At the r2SCAN meta-GGA level, Zr6CuZn5 in Immm, no. 71 shows an average Bader volume of Zr of 16.7 Å³, an average Bader volume of Cu of 19.0 Å³ and an average Bader volume of Zn of 19.8 Å³. According to r2SCAN meta-GGA, Rb3Ca2PaO6 in C2/m, no. 12 has an average Bader volume of Rb of 23.4 Å³, an average Bader volume of Ca of 12.3 Å³, an average Bader volume of Pa of 16.0 Å³ and an average Bader volume of O of 16.4 Å³. According to r2SCAN meta-GGA, FeRhIrPd in P4mm has an average Bader volume of Fe of 10.0 Å³, an average Bader volume of Rh of 14.1 Å³, an average Bader volume of Ir of 15.9 Å³ and an average Bader volume of Pd of 15.5 Å³. According to r2SCAN meta-GGA, ZrNbO4 in C2/m, no. 12 has an average Bader volume of Zr of 11.0 Å³, an average Bader volume of Nb of 10.4 Å³ and an average Bader volume of O of 15.2 Å³. At the r2SCAN meta-GGA level, V-phase Mg2Cu6Al5 shows an average Bader volume of Mg of 6.0 Å³, an average Bader volume of Cu of 19.9 Å³ and an average Bader volume of Al of 10.5 Å³. According to r2SCAN meta-GGA, Y3PdAl3Ge2 in P-62m has an average Bader volume of Y of 15.8 Å³, an average Bader volume of Pd of 30.2 Å³, an average Bader volume of Al of 13.6 Å³ and an average Bader volume of Ge of 30.0 Å³. According to r2SCAN meta-GGA, La3Zn3Ge2 in Cmcm, no. 63 has an average Bader volume of La of 25.0 Å³, an average Bader volume of Zn of 22.7 Å³ and an average Bader volume of Ge of 27.3 Å³. According to r2SCAN+rVV10, lorándite TlAsS2 has an average Bader volume of Tl of 29.5 Å³, an average Bader volume of As of 20.0 Å³ and an average Bader volume of S of 26.8 Å³.